Electrons as charge carriers in Ag2 S1 Te1 (Cmc2$_1$) was studied in r2SCAN with spin–orbit coupling (remark: The undoped crystal's own electrons and holes change the coefficient by 10 μV/K or more up to 10²⁰ per cm³ at 300 K, up to 10²¹ at 600 K and up to 10²¹ at 900 K, and the second set's often at heavier doping and lower temperature too. Those values hang on the overlap, and on giving electrons and holes the same relaxation time. r2SCAN can close a real gap. HSE06 gives these bands no gap), where its absolute Seebeck coefficient S(T = 900 K) at doping level N = 1e+18 cm⁻³ equals -37 μV K⁻¹, its absolute Seebeck coefficient S(T = 900 K) at doping level N = 1e+19 cm⁻³ equals -37 μV K⁻¹, its absolute Seebeck coefficient S(T = 900 K) at doping level N = 1e+20 cm⁻³ equals -40 μV K⁻¹ and its absolute Seebeck coefficient S(T = 900 K) at doping level N = 1e+21 cm⁻³ equals -45 μV K⁻¹.
Electrons in Ba2HfSnO6 (Fm-3m) was studied in HSE06 with spin–orbit coupling, where its absolute Seebeck coefficient S(T = 900 K) at doping level N = 1e+18 cm⁻³ equals -566 μV K⁻¹, its absolute Seebeck coefficient S(T = 900 K) at doping level N = 1e+19 cm⁻³ equals -372 μV K⁻¹, its absolute Seebeck coefficient S(T = 900 K) at doping level N = 1e+20 cm⁻³ equals -209 μV K⁻¹ and its absolute Seebeck coefficient S(T = 900 K) at doping level N = 1e+21 cm⁻³ equals -97 μV K⁻¹.
P-type conduction in O6 Se2 Ti1 (P2$_1$/c) was studied in r2SCAN with spin–orbit coupling, where its absolute Seebeck coefficient S(T = 900 K) at doping level N = 1e+18 cm⁻³ equals 862 μV K⁻¹, its absolute Seebeck coefficient S(T = 900 K) at doping level N = 1e+19 cm⁻³ equals 664 μV K⁻¹, its absolute Seebeck coefficient S(T = 900 K) at doping level N = 1e+20 cm⁻³ equals 465 μV K⁻¹ and its absolute Seebeck coefficient S(T = 900 K) at doping level N = 1e+21 cm⁻³ equals 267 μV K⁻¹.
Electrons as charge carriers in Ni3Ti-type HfPd$_3$ was studied in r2SCAN with spin–orbit coupling (remark: The undoped crystal's own electrons and holes change the coefficient by 10 μV/K or more up to 10²¹ per cm³ at 300 K, up to 10²¹ at 600 K and up to 10²¹ at 900 K, and the second set's often at heavier doping and lower temperature too. Those values, of which some even have their sign reversed, hang on the overlap, and on giving electrons and holes the same relaxation time. HSE06 gives these bands no gap), where its absolute Seebeck coefficient S(T = 900 K) at doping level N = 1e+18 cm⁻³ equals 7 μV K⁻¹, its absolute Seebeck coefficient S(T = 900 K) at doping level N = 1e+19 cm⁻³ equals 7 μV K⁻¹, its absolute Seebeck coefficient S(T = 900 K) at doping level N = 1e+20 cm⁻³ equals 7 μV K⁻¹ and its absolute Seebeck coefficient S(T = 900 K) at doping level N = 1e+21 cm⁻³ equals 8 μV K⁻¹.
Holes in PrAlO3 (Pm-3m) was studied in HSE06, where its absolute Seebeck coefficient S(T = 900 K) at doping level N = 1e+18 cm⁻³ equals 796 μV K⁻¹, its absolute Seebeck coefficient S(T = 900 K) at doping level N = 1e+19 cm⁻³ equals 598 μV K⁻¹, its absolute Seebeck coefficient S(T = 900 K) at doping level N = 1e+20 cm⁻³ equals 400 μV K⁻¹ and its absolute Seebeck coefficient S(T = 900 K) at doping level N = 1e+21 cm⁻³ equals 215 μV K⁻¹.
Within HSE06 with spin–orbit coupling, p-type conduction in Al1 P1 Si1 (R3m) is found to have an absolute Seebeck coefficient S(T = 900 K) at doping level N = 1e+18 cm⁻³ of 643 μV K⁻¹, an absolute Seebeck coefficient S(T = 900 K) at doping level N = 1e+19 cm⁻³ of 445 μV K⁻¹, an absolute Seebeck coefficient S(T = 900 K) at doping level N = 1e+20 cm⁻³ of 251 μV K⁻¹ and an absolute Seebeck coefficient S(T = 900 K) at doping level N = 1e+21 cm⁻³ of 91 μV K⁻¹.
Holes in TeO2 (Pmc21) was studied in HSE06 with spin–orbit coupling, where its absolute Seebeck coefficient S(T = 900 K) at doping level N = 1e+18 cm⁻³ equals 729 μV K⁻¹, its absolute Seebeck coefficient S(T = 900 K) at doping level N = 1e+19 cm⁻³ equals 531 μV K⁻¹, its absolute Seebeck coefficient S(T = 900 K) at doping level N = 1e+20 cm⁻³ equals 334 μV K⁻¹ and its absolute Seebeck coefficient S(T = 900 K) at doping level N = 1e+21 cm⁻³ equals 150 μV K⁻¹.
Electrons as charge carriers in CsCa(N$_3$)$_3$·H$_2$O (P-1) was studied in r2SCAN with spin–orbit coupling, where its absolute Seebeck coefficient S(T = 900 K) at doping level N = 1e+18 cm⁻³ equals -723 μV K⁻¹, its absolute Seebeck coefficient S(T = 900 K) at doping level N = 1e+19 cm⁻³ equals -525 μV K⁻¹, its absolute Seebeck coefficient S(T = 900 K) at doping level N = 1e+20 cm⁻³ equals -326 μV K⁻¹ and its absolute Seebeck coefficient S(T = 900 K) at doping level N = 1e+21 cm⁻³ equals -127 μV K⁻¹.
Within HSE06 with spin–orbit coupling, electrons as charge carriers in hexagonal zirconium monoxide is found to have an absolute Seebeck coefficient S(T = 900 K) at doping level N = 1e+18 cm⁻³ of -27 μV K⁻¹, an absolute Seebeck coefficient S(T = 900 K) at doping level N = 1e+19 cm⁻³ of -34 μV K⁻¹ and an absolute Seebeck coefficient S(T = 900 K) at doping level N = 1e+20 cm⁻³ of -64 μV K⁻¹.
Within HSE06 with spin–orbit coupling, electrons as charge carriers in B1 Na1 O8 S2 (P2/c) is found to have an absolute Seebeck coefficient S(T = 900 K) at doping level N = 1e+18 cm⁻³ of -568 μV K⁻¹, an absolute Seebeck coefficient S(T = 900 K) at doping level N = 1e+19 cm⁻³ of -371 μV K⁻¹ and an absolute Seebeck coefficient S(T = 900 K) at doping level N = 1e+20 cm⁻³ of -184 μV K⁻¹.
Holes in Bi2ZnO4 (C2/m) was studied in r2SCAN with spin–orbit coupling, where its absolute Seebeck coefficient S(T = 900 K) at doping level N = 1e+18 cm⁻³ equals 701 μV K⁻¹, its absolute Seebeck coefficient S(T = 900 K) at doping level N = 1e+19 cm⁻³ equals 504 μV K⁻¹, its absolute Seebeck coefficient S(T = 900 K) at doping level N = 1e+20 cm⁻³ equals 313 μV K⁻¹ and its absolute Seebeck coefficient S(T = 900 K) at doping level N = 1e+21 cm⁻³ equals 168 μV K⁻¹.
Within r2SCAN with spin–orbit coupling, electrons as charge carriers in magnesium mercury telluride MgHg$_3$Te$_4$ (P-43m) (remark: The undoped crystal's own electrons and holes change the coefficient by 10 μV/K or more up to 10¹⁸ per cm³ at 600 K and up to 10¹⁸ at 900 K, and the second set's often at heavier doping and lower temperature too. Those values hang on the gap, and on giving electrons and holes the same relaxation time. r2SCAN usually makes a gap too narrow. HSE06 gives these bands a gap of 0.48 eV) is found to have an absolute Seebeck coefficient S(T = 900 K) at doping level N = 1e+18 cm⁻³ of -105 μV K⁻¹ and an absolute Seebeck coefficient S(T = 900 K) at doping level N = 1e+19 cm⁻³ of -114 μV K⁻¹.
Within HSE06 with spin–orbit coupling, p-type conduction in copper gallium aluminum telluride Cu$_2$GaAlTe$_4$ (I-4) is found to have an absolute Seebeck coefficient S(T = 900 K) at doping level N = 1e+18 cm⁻³ of 605 μV K⁻¹, an absolute Seebeck coefficient S(T = 900 K) at doping level N = 1e+19 cm⁻³ of 408 μV K⁻¹, an absolute Seebeck coefficient S(T = 900 K) at doping level N = 1e+20 cm⁻³ of 222 μV K⁻¹ and an absolute Seebeck coefficient S(T = 900 K) at doping level N = 1e+21 cm⁻³ of 90 μV K⁻¹.
Within HSE06 with spin–orbit coupling, electrons as charge carriers in Bi1 S1 Sb1 Te2 (R3m) is found to have an absolute Seebeck coefficient S(T = 900 K) at doping level N = 1e+19 cm⁻³ of -134 μV K⁻¹ and an absolute Seebeck coefficient S(T = 900 K) at doping level N = 1e+20 cm⁻³ of -112 μV K⁻¹.
Within HSE06 with spin–orbit coupling, electrons as charge carriers in lithium zinc tin sulfide Li$_2$ZnSnS$_4$ (Pc) is found to have an absolute Seebeck coefficient S(T = 900 K) at doping level N = 1e+18 cm⁻³ of -595 μV K⁻¹, an absolute Seebeck coefficient S(T = 900 K) at doping level N = 1e+19 cm⁻³ of -400 μV K⁻¹, an absolute Seebeck coefficient S(T = 900 K) at doping level N = 1e+20 cm⁻³ of -228 μV K⁻¹ and an absolute Seebeck coefficient S(T = 900 K) at doping level N = 1e+21 cm⁻³ of -116 μV K⁻¹.
P-type conduction in strontium iridium phosphide SrIr$_2$P$_2$ (P3$_2$21) was studied in r2SCAN with spin–orbit coupling (remark: The undoped crystal's own electrons and holes change the coefficient by 10 μV/K or more up to 10¹⁸ per cm³ at 300 K, up to 10²⁰ at 600 K and up to 10²⁰ at 900 K, and the second set's often at heavier doping and lower temperature too. Those values, of which some even have their sign reversed, hang on the gap, and on giving electrons and holes the same relaxation time. r2SCAN usually makes a gap too narrow. HSE06 gives these bands a gap of 0.51 eV), where its absolute Seebeck coefficient S(T = 900 K) at doping level N = 1e+18 cm⁻³ equals -53 μV K⁻¹, its absolute Seebeck coefficient S(T = 900 K) at doping level N = 1e+19 cm⁻³ equals -41 μV K⁻¹, its absolute Seebeck coefficient S(T = 900 K) at doping level N = 1e+20 cm⁻³ equals 69 μV K⁻¹ and its absolute Seebeck coefficient S(T = 900 K) at doping level N = 1e+21 cm⁻³ equals 148 μV K⁻¹.
Within r2SCAN with spin–orbit coupling, p-type conduction in silver telluride (P2$_1$2$_1$2$_1$) (remark: The undoped crystal's own electrons and holes change the coefficient by 10 μV/K or more up to 10²⁰ per cm³ at 300 K, up to 10²⁰ at 600 K and up to 10²⁰ at 900 K, and the second set's often at heavier doping and lower temperature too. Those values, of which some even have their sign reversed, hang on the overlap, and on giving electrons and holes the same relaxation time. r2SCAN can close a real gap. HSE06 gives these bands no gap) is found to have an absolute Seebeck coefficient S(T = 900 K) at doping level N = 1e+18 cm⁻³ of -11 μV K⁻¹, an absolute Seebeck coefficient S(T = 900 K) at doping level N = 1e+19 cm⁻³ of -1 μV K⁻¹, an absolute Seebeck coefficient S(T = 900 K) at doping level N = 1e+20 cm⁻³ of 71 μV K⁻¹ and an absolute Seebeck coefficient S(T = 900 K) at doping level N = 1e+21 cm⁻³ of 93 μV K⁻¹.
Within r2SCAN with spin–orbit coupling, electrons as charge carriers in tribarium tungstate (Fm-3m) is found to have an absolute Seebeck coefficient S(T = 900 K) at doping level N = 1e+18 cm⁻³ of -711 μV K⁻¹, an absolute Seebeck coefficient S(T = 900 K) at doping level N = 1e+19 cm⁻³ of -513 μV K⁻¹, an absolute Seebeck coefficient S(T = 900 K) at doping level N = 1e+20 cm⁻³ of -317 μV K⁻¹ and an absolute Seebeck coefficient S(T = 900 K) at doping level N = 1e+21 cm⁻³ of -138 μV K⁻¹.
Within r2SCAN with spin–orbit coupling, electrons as charge carriers in strontium magnesium hydride SrMgH$_4$ (Cmc2$_1$) is found to have an absolute Seebeck coefficient S(T = 900 K) at doping level N = 1e+18 cm⁻³ of -736 μV K⁻¹, an absolute Seebeck coefficient S(T = 900 K) at doping level N = 1e+19 cm⁻³ of -537 μV K⁻¹, an absolute Seebeck coefficient S(T = 900 K) at doping level N = 1e+20 cm⁻³ of -341 μV K⁻¹ and an absolute Seebeck coefficient S(T = 900 K) at doping level N = 1e+21 cm⁻³ of -160 μV K⁻¹.
Electrons in La2Ti3O9 (P-1) was studied in r2SCAN with spin–orbit coupling, where its absolute Seebeck coefficient S(T = 900 K) at doping level N = 1e+18 cm⁻³ equals -734 μV K⁻¹, its absolute Seebeck coefficient S(T = 900 K) at doping level N = 1e+19 cm⁻³ equals -536 μV K⁻¹, its absolute Seebeck coefficient S(T = 900 K) at doping level N = 1e+20 cm⁻³ equals -336 μV K⁻¹ and its absolute Seebeck coefficient S(T = 900 K) at doping level N = 1e+21 cm⁻³ equals -130 μV K⁻¹.
Within r2SCAN with spin–orbit coupling, holes in KPrTe2 (R-3m) is found to have an absolute Seebeck coefficient S(T = 900 K) at doping level N = 1e+18 cm⁻³ of 584 μV K⁻¹, an absolute Seebeck coefficient S(T = 900 K) at doping level N = 1e+19 cm⁻³ of 390 μV K⁻¹, an absolute Seebeck coefficient S(T = 900 K) at doping level N = 1e+20 cm⁻³ of 211 μV K⁻¹ and an absolute Seebeck coefficient S(T = 900 K) at doping level N = 1e+21 cm⁻³ of 86 μV K⁻¹.
Within r2SCAN with spin–orbit coupling, p-type conduction in 2H-tungsten ditelluride (P6$_3$/mmc) (remark: The undoped crystal's own electrons and holes change the coefficient by 10 μV/K or more up to 10¹⁹ per cm³ at 900 K, and the second set's often at heavier doping and lower temperature too. Those values hang on the gap, and on giving electrons and holes the same relaxation time. r2SCAN usually makes a gap too narrow. HSE06 gives these bands a gap of 0.98 eV) is found to have an absolute Seebeck coefficient S(T = 900 K) at doping level N = 1e+18 cm⁻³ of 42 μV K⁻¹, an absolute Seebeck coefficient S(T = 900 K) at doping level N = 1e+19 cm⁻³ of 405 μV K⁻¹, an absolute Seebeck coefficient S(T = 900 K) at doping level N = 1e+20 cm⁻³ of 259 μV K⁻¹ and an absolute Seebeck coefficient S(T = 900 K) at doping level N = 1e+21 cm⁻³ of 105 μV K⁻¹.
Electrons as charge carriers in As1 S2 (C2) was studied in r2SCAN with spin–orbit coupling, where its absolute Seebeck coefficient S(T = 900 K) at doping level N = 1e+18 cm⁻³ equals -722 μV K⁻¹, its absolute Seebeck coefficient S(T = 900 K) at doping level N = 1e+19 cm⁻³ equals -524 μV K⁻¹, its absolute Seebeck coefficient S(T = 900 K) at doping level N = 1e+20 cm⁻³ equals -330 μV K⁻¹ and its absolute Seebeck coefficient S(T = 900 K) at doping level N = 1e+21 cm⁻³ equals -155 μV K⁻¹.
Electrons as charge carriers in double perovskite Ba$_2$YBiO$_6$ was studied in HSE06 with spin–orbit coupling, where its absolute Seebeck coefficient S(T = 900 K) at doping level N = 1e+18 cm⁻³ equals -661 μV K⁻¹, its absolute Seebeck coefficient S(T = 900 K) at doping level N = 1e+19 cm⁻³ equals -463 μV K⁻¹, its absolute Seebeck coefficient S(T = 900 K) at doping level N = 1e+20 cm⁻³ equals -269 μV K⁻¹ and its absolute Seebeck coefficient S(T = 900 K) at doping level N = 1e+21 cm⁻³ equals -103 μV K⁻¹.
P-type conduction in wurtzite cadmium oxide was studied in r2SCAN with spin–orbit coupling (remark: The undoped crystal's own electrons and holes change the coefficient by 10 μV/K or more up to 10¹⁹ per cm³ at 300 K, up to 10²⁰ at 600 K and up to 10²⁰ at 900 K, and the second set's often at heavier doping and lower temperature too. Those values, of which some even have their sign reversed, hang on the gap, and on giving electrons and holes the same relaxation time. r2SCAN usually makes a gap too narrow. HSE06 gives these bands a gap of 1.10 eV), where its absolute Seebeck coefficient S(T = 900 K) at doping level N = 1e+18 cm⁻³ equals -106 μV K⁻¹, its absolute Seebeck coefficient S(T = 900 K) at doping level N = 1e+19 cm⁻³ equals -81 μV K⁻¹, its absolute Seebeck coefficient S(T = 900 K) at doping level N = 1e+20 cm⁻³ equals 223 μV K⁻¹ and its absolute Seebeck coefficient S(T = 900 K) at doping level N = 1e+21 cm⁻³ equals 202 μV K⁻¹.
P-type conduction in gallium(III) sulfide (I4$_1$md) was studied in HSE06 with spin–orbit coupling, where its absolute Seebeck coefficient S(T = 900 K) at doping level N = 1e+18 cm⁻³ equals 738 μV K⁻¹, its absolute Seebeck coefficient S(T = 900 K) at doping level N = 1e+19 cm⁻³ equals 540 μV K⁻¹, its absolute Seebeck coefficient S(T = 900 K) at doping level N = 1e+20 cm⁻³ equals 343 μV K⁻¹ and its absolute Seebeck coefficient S(T = 900 K) at doping level N = 1e+21 cm⁻³ equals 156 μV K⁻¹.
Within HSE06 with spin–orbit coupling, p-type conduction in MgAgAs-type YAuPb is found to have an absolute Seebeck coefficient S(T = 900 K) at doping level N = 1e+18 cm⁻³ of -46 μV K⁻¹, an absolute Seebeck coefficient S(T = 900 K) at doping level N = 1e+19 cm⁻³ of -42 μV K⁻¹, an absolute Seebeck coefficient S(T = 900 K) at doping level N = 1e+20 cm⁻³ of 1 μV K⁻¹ and an absolute Seebeck coefficient S(T = 900 K) at doping level N = 1e+21 cm⁻³ of 54 μV K⁻¹.
Electrons in cinnabar-type HgSe (P3221) was studied in HSE06 with spin–orbit coupling, where its absolute Seebeck coefficient S(T = 900 K) at doping level N = 1e+18 cm⁻³ equals -524 μV K⁻¹, its absolute Seebeck coefficient S(T = 900 K) at doping level N = 1e+19 cm⁻³ equals -327 μV K⁻¹ and its absolute Seebeck coefficient S(T = 900 K) at doping level N = 1e+20 cm⁻³ equals -145 μV K⁻¹.
Within r2SCAN with spin–orbit coupling, holes in RbSrCl3 (Pnma) (remark: The holes are so heavy that they may hop rather than move in bands, which the calculation assumes) is found to have an absolute Seebeck coefficient S(T = 900 K) at doping level N = 1e+18 cm⁻³ of 920 μV K⁻¹, an absolute Seebeck coefficient S(T = 900 K) at doping level N = 1e+19 cm⁻³ of 722 μV K⁻¹, an absolute Seebeck coefficient S(T = 900 K) at doping level N = 1e+20 cm⁻³ of 524 μV K⁻¹ and an absolute Seebeck coefficient S(T = 900 K) at doping level N = 1e+21 cm⁻³ of 328 μV K⁻¹.
Within HSE06 with spin–orbit coupling, electrons as charge carriers in Al3 N1 O3 (Pnma) is found to have an absolute Seebeck coefficient S(T = 900 K) at doping level N = 1e+18 cm⁻³ of -510 μV K⁻¹, an absolute Seebeck coefficient S(T = 900 K) at doping level N = 1e+19 cm⁻³ of -314 μV K⁻¹ and an absolute Seebeck coefficient S(T = 900 K) at doping level N = 1e+20 cm⁻³ of -136 μV K⁻¹.
Electrons as charge carriers in palladium gallium arsenide Pd$_5$GaAs (P4/mmm) was studied in r2SCAN with spin–orbit coupling (remark: The undoped crystal's own electrons and holes change the coefficient by 10 μV/K or more up to 10²¹ per cm³ at 300 K, up to 10²¹ at 600 K and up to 10²¹ at 900 K, and the second set's often at heavier doping and lower temperature too. Those values, of which some even have their sign reversed, hang on the overlap, and on giving electrons and holes the same relaxation time. r2SCAN can close a real gap), where its absolute Seebeck coefficient S(T = 900 K) at doping level N = 1e+18 cm⁻³ equals 9 μV K⁻¹, its absolute Seebeck coefficient S(T = 900 K) at doping level N = 1e+19 cm⁻³ equals 9 μV K⁻¹, its absolute Seebeck coefficient S(T = 900 K) at doping level N = 1e+20 cm⁻³ equals 8 μV K⁻¹ and its absolute Seebeck coefficient S(T = 900 K) at doping level N = 1e+21 cm⁻³ equals -3 μV K⁻¹.
Electrons as charge carriers in Ca3 F1 N3 Si1 (C2/c) was studied in HSE06 with spin–orbit coupling, where its absolute Seebeck coefficient S(T = 900 K) at doping level N = 1e+18 cm⁻³ equals -544 μV K⁻¹, its absolute Seebeck coefficient S(T = 900 K) at doping level N = 1e+19 cm⁻³ equals -347 μV K⁻¹, its absolute Seebeck coefficient S(T = 900 K) at doping level N = 1e+20 cm⁻³ equals -166 μV K⁻¹ and its absolute Seebeck coefficient S(T = 900 K) at doping level N = 1e+21 cm⁻³ equals -67 μV K⁻¹.